DFT results

Task: estimate the PBEsol+DMFT result for WV2 [I4/mmm].
Answer: electronic heat capacity coefficient γ 10.674 mJ/(mol K²)

Task: estimate the DFT-r2SCAN result for barium metatantalate (BaTa2O6) [P-31m].
Answer: isochoric heat capacity (50 K) 44.1 J/(mol K), isochoric heat capacity (100 K) 82.8 J/(mol K), isochoric heat capacity (200 K) 137.7 J/(mol K), isochoric heat capacity (298 K) 171.0 J/(mol K), isochoric heat capacity (600 K) 207.9 J/(mol K) and isochoric heat capacity (1000 K) 217.8 J/(mol K)

Q: What does DFT-r2SCAN give for Zn2FeHf6 [P-62m]?
A: The energy above hull is 74 meV/atom, the cohesive energy is 5.19 eV/atom, the states at Fermi level is 1.09 per eV per atom, the unenhanced Sommerfeld coefficient is 23.13 mJ/(mol K²), the density is 12.14 g/cm³ and the formation energy with spin-orbit coupling is -0.108 eV/atom.

Task: estimate the DFT-r2SCAN result for chromium monosilicide (CrSi) [P2_13].
Answer: isochoric heat capacity (50 K) 3.8 J/(mol K), isochoric heat capacity (100 K) 17.6 J/(mol K), isochoric heat capacity (200 K) 35.8 J/(mol K), isochoric heat capacity (298 K) 42.6 J/(mol K), isochoric heat capacity (600 K) 47.8 J/(mol K) and isochoric heat capacity (1000 K) 49.2 J/(mol K)
Experimentally, it has a heat capacity of 44.88 J/(mol K) (298.15 K).

Q: What does r²SCAN+rVV10 give for amorphous IGO (Ga:In = 95:5) (remark: a learned potential made the glass)?
A: The vibrational entropy at 300 K is 2.29 k_B per atom and the zero-point energy is 71.0 meV/atom.

Task: estimate the r²SCAN+DMFT at 600 K with a fixed double counting result for ZrFe2Co2Al8 [P4/nmm] (double counting: fixed, bands: r2scan, kelvin: 600).
Answer: magnetic ions' share of the states at the poorer edge of the gap by DMFT, taken as 0 if there is no gap or a wide band sets it 0.00 % and electronic heat capacity coefficient by DMFT 86 mJ/(mol K²)

Q: What does DFT-r2SCAN give for Mo4W3V2 [P-3m1]?
A: The energy above hull is 0.0 meV/atom, the cohesive energy is 6.30 eV/atom, the states at Fermi level is 0.47 per eV per atom, the unenhanced Sommerfeld coefficient is 9.99 mJ/(mol K²), the density is 12.6 g/cm³ and the formation energy with spin-orbit coupling is -0.095 eV/atom.

Q: What does DFT-r2SCAN give for Zr4GeAs [P4/mcc]?
A: The energy above hull is 17 meV/atom, the cohesive energy is 5.83 eV/atom, the states at Fermi level is 0.33 per eV per atom, the unenhanced Sommerfeld coefficient is 4.74 mJ/(mol K²) and the density is 7.13 g/cm³.

Task: estimate the DFT-r2SCAN result for GaCo4Ge3 [R3].
Answer: energy above hull 39 meV/atom, cohesive energy 4.26 eV/atom, states at Fermi level 0.19 per eV per atom, unenhanced Sommerfeld coefficient 3.60 mJ/(mol K²) and density 8.87 g/cm³

Task: estimate the PBEsol+DMFT result for ordered Ta0.5Nb0.5 [I4_1/amd].
Answer: electronic heat capacity coefficient γ 3.485 mJ/(mol K²)
In experiments on Ta0.5Nb0.5 (alloy, Im-3m), the Sommerfeld coefficient is 6.3 mJ/(mol K²).

Q: What does PBEsol+DMFT give for Ba6CoNi2Ge3 [Cm]?
A: The electronic heat capacity coefficient γ is 32.48 mJ/(mol K²).

Task: estimate the r²SCAN+rVV10 result for amorphous S-Sb-Ge (33 at.% Sb and 31 at.% Ge, balance S) (remark: a learned potential made the glass).
Answer: vibrational entropy at 300 K 4.50 k_B per atom and zero-point energy 30.8 meV/atom